First-principles data

At the r²SCAN+rVV10 level, niobium iron nickel arsenide (NbFeNiAs) in No. 160 shows a magnetic moment of 0.00 μB/formula unit.